Computed values

Q: What does hybrid DFT (HSE06) give for AlGeF7 [Imma]?
A: The theoretical minimum direct energy gap is 8.43 eV.

Q: What does hybrid DFT (HSE06) give for CaSnSiO5 [C2/c]?
A: The theoretical minimum direct energy gap is 5.51 eV.